First-principles data

r2SCAN meta-GGA predicts that TiHfAs2 [#164] has a second-order elastic constant C11 of 196 GPa, a second-order elastic constant C12 of 83.1 GPa, a second-order elastic constant C13 of 95.7 GPa, a second-order elastic constant C33 of 220 GPa, a second-order elastic constant C44 of 119 GPa and a second-order elastic constant C14 of -5.3 GPa.

r2SCAN meta-GGA predicts that BaIrZn2 [Cmcm] has a second-order elastic constant C11 of 114 GPa, a second-order elastic constant C12 of 29.4 GPa, a second-order elastic constant C13 of 50.5 GPa, a second-order elastic constant C22 of 87.7 GPa, a second-order elastic constant C23 of 37.8 GPa and a second-order elastic constant C33 of 62.4 GPa.

r2SCAN meta-GGA predicts that Na2Ti6O13 [C2/m] has a second-order elastic constant C46 of -2.3 GPa.

r2SCAN meta-GGA gives PtIn [C2/m] a second-order elastic constant C44 of 54.1 GPa, a second-order elastic constant C55 of 47.6 GPa, a second-order elastic constant C66 of 52.6 GPa, a second-order elastic constant C15 of 13.9 GPa, a second-order elastic constant C25 of 6.7 GPa and a second-order elastic constant C35 of 5.4 GPa.

r2SCAN meta-GGA predicts that TiV4S8 [P63/mmc] has a second-order elastic constant C11 of 169 GPa, a second-order elastic constant C12 of 24.5 GPa, a second-order elastic constant C13 of 29.7 GPa, a second-order elastic constant C33 of 117 GPa and a second-order elastic constant C44 of 55.6 GPa.

r2SCAN meta-GGA gives Zn5Rh6V [#65] a second-order elastic constant C11 of 329 GPa, a second-order elastic constant C12 of 125 GPa, a second-order elastic constant C13 of 170 GPa, a second-order elastic constant C22 of 327 GPa, a second-order elastic constant C23 of 164 GPa and a second-order elastic constant C33 of 279 GPa.

r2SCAN meta-GGA predicts that Zn4CuPt [#12] has a second-order elastic constant C44 of 71.2 GPa, a second-order elastic constant C55 of 37.0 GPa, a second-order elastic constant C66 of 72.5 GPa, a second-order elastic constant C15 of 6.6 GPa, a second-order elastic constant C25 of 0.0 GPa and a second-order elastic constant C35 of -7.3 GPa.

r²SCAN+rVV10 gives BiAu2La [#194] a second-order elastic constant C11 of 113 GPa, a second-order elastic constant C12 of 97.9 GPa, a second-order elastic constant C13 of 60.8 GPa, a second-order elastic constant C33 of 109 GPa and a second-order elastic constant C44 of 30.9 GPa.

r2SCAN meta-GGA gives RhCo5Ti6 [#71] a second-order elastic constant C44 of 86.8 GPa, a second-order elastic constant C55 of 82.1 GPa and a second-order elastic constant C66 of 87.0 GPa.

r2SCAN meta-GGA gives SnDy2S5 [#55] a second-order elastic constant C11 of 130 GPa, a second-order elastic constant C12 of 51.7 GPa, a second-order elastic constant C13 of 44.5 GPa, a second-order elastic constant C22 of 163 GPa, a second-order elastic constant C23 of 65.4 GPa and a second-order elastic constant C33 of 169 GPa.

r2SCAN meta-GGA gives TaMg2N3 [#36] a second-order elastic constant C44 of 74.3 GPa, a second-order elastic constant C55 of 73.0 GPa and a second-order elastic constant C66 of 56.3 GPa.

r²SCAN+rVV10 predicts that NdTe3 [Cmcm] has a second-order elastic constant C44 of 14.7 GPa, a second-order elastic constant C55 of 53.6 GPa and a second-order elastic constant C66 of 15.1 GPa.

r2SCAN meta-GGA predicts that Ba4AgAu3 [Pmm2] has a second-order elastic constant C44 of 15.8 GPa, a second-order elastic constant C55 of 13.0 GPa and a second-order elastic constant C66 of 16.2 GPa.

r2SCAN meta-GGA gives Fe5Ni7 [C2/m] a second-order elastic constant C44 of 84.6 GPa, a second-order elastic constant C55 of 44.1 GPa, a second-order elastic constant C66 of 91.1 GPa, a second-order elastic constant C15 of 3.3 GPa, a second-order elastic constant C25 of -9.4 GPa and a second-order elastic constant C35 of 7.0 GPa.

r2SCAN meta-GGA gives Cu2Sc3Si4 [#12] a second-order elastic constant C46 of -7.0 GPa.

r2SCAN meta-GGA gives Sr10Al4Si6O [Immm] a second-order elastic constant C44 of 30.2 GPa, a second-order elastic constant C55 of 29.8 GPa and a second-order elastic constant C66 of 32.8 GPa.

r2SCAN meta-GGA predicts that Ru15Sr16O48 [#2] has a second-order elastic constant C11 of 286 GPa, a second-order elastic constant C12 of 109 GPa, a second-order elastic constant C13 of 113 GPa, a second-order elastic constant C22 of 288 GPa, a second-order elastic constant C23 of 107 GPa and a second-order elastic constant C33 of 293 GPa.

r²SCAN+U predicts that Cs2VF6 [Cmcm] has a second-order elastic constant C44 of 11.5 GPa, a second-order elastic constant C55 of 10.5 GPa and a second-order elastic constant C66 of 16.5 GPa.

r2SCAN meta-GGA gives Ti5In2 [C2/m] a second-order elastic constant C46 of -8.1 GPa.

r2SCAN meta-GGA gives Sn12ScLa3 [#123] a second-order elastic constant C11 of 78.9 GPa, a second-order elastic constant C12 of 51.1 GPa, a second-order elastic constant C13 of 50.8 GPa, a second-order elastic constant C33 of 80.1 GPa, a second-order elastic constant C44 of 32.0 GPa and a second-order elastic constant C66 of 31.9 GPa.

r2SCAN meta-GGA gives Fe2YGe2 [#139] a second-order elastic constant C11 of 173 GPa, a second-order elastic constant C12 of 94.0 GPa, a second-order elastic constant C13 of 72.5 GPa, a second-order elastic constant C33 of 194 GPa, a second-order elastic constant C44 of 57.0 GPa and a second-order elastic constant C66 of 83.4 GPa.

r²SCAN+U gives Ni4Cu3YO12 [#204] a second-order elastic constant C11 of 339 GPa, a second-order elastic constant C12 of 143 GPa and a second-order elastic constant C44 of 94.5 GPa.

r2SCAN meta-GGA predicts that CuZrHfSi4 [#63] has a second-order elastic constant C44 of 120 GPa, a second-order elastic constant C55 of 127 GPa and a second-order elastic constant C66 of 118 GPa.

r2SCAN meta-GGA predicts that Rh4LaCaGe4 [#123] has a second-order elastic constant C11 of 208 GPa, a second-order elastic constant C12 of 89.0 GPa, a second-order elastic constant C13 of 82.4 GPa, a second-order elastic constant C33 of 162 GPa, a second-order elastic constant C44 of 66.3 GPa and a second-order elastic constant C66 of 93.1 GPa.

r²SCAN+rVV10 gives In2CaSe4 [#66] a second-order elastic constant C11 of 109 GPa, a second-order elastic constant C12 of 19.4 GPa, a second-order elastic constant C13 of 20.1 GPa, a second-order elastic constant C22 of 55.8 GPa, a second-order elastic constant C23 of 19.3 GPa and a second-order elastic constant C33 of 65.8 GPa.

r2SCAN meta-GGA gives Tl4UO11C3 [#15] a second-order elastic constant C46 of -0.9 GPa.

r²SCAN+rVV10 gives C7H6Cl2N2S [#2] a second-order elastic constant C45 of 2.8 GPa, a second-order elastic constant C46 of -0.8 GPa and a second-order elastic constant C56 of -0.3 GPa.

r2SCAN meta-GGA gives W4HfSc [#216] a second-order elastic constant C11 of 301 GPa, a second-order elastic constant C12 of 167 GPa and a second-order elastic constant C44 of 97.0 GPa.

r2SCAN meta-GGA predicts that InYCa [#194] has a second-order elastic constant C11 of 94.3 GPa, a second-order elastic constant C12 of 37.0 GPa, a second-order elastic constant C13 of 17.4 GPa, a second-order elastic constant C33 of 80.8 GPa and a second-order elastic constant C44 of 34.4 GPa.

r2SCAN meta-GGA gives RbGa3Se2O6F6 [#186] a second-order elastic constant C11 of 124 GPa, a second-order elastic constant C12 of 33.5 GPa, a second-order elastic constant C13 of 14.6 GPa, a second-order elastic constant C33 of 41.6 GPa and a second-order elastic constant C44 of 14.1 GPa.

r²SCAN+rVV10 predicts that BiSc4SbTe2 [#10] has a second-order elastic constant C11 of 117 GPa, a second-order elastic constant C12 of 35.5 GPa, a second-order elastic constant C13 of 49.5 GPa, a second-order elastic constant C22 of 119 GPa, a second-order elastic constant C23 of 50.7 GPa and a second-order elastic constant C33 of 104 GPa.

r2SCAN meta-GGA predicts that SnAlZnSc [#47] has a second-order elastic constant C11 of 152 GPa, a second-order elastic constant C12 of 39.4 GPa, a second-order elastic constant C13 of 52.1 GPa, a second-order elastic constant C22 of 139 GPa, a second-order elastic constant C23 of 51.5 GPa and a second-order elastic constant C33 of 145 GPa.